Computed values

PbZn2GeN4 (space group Pmn2_1) by hybrid DFT (HSE06) => cell volume (Z = 2) 205.1 Å³